Formula & Symmetry & Method & Unit cell volume [Å³] & Number of formula units Z \\
\hline
In2Al2GaAs4Sb & Imm2 & r²SCAN & 523.8 & 2 \\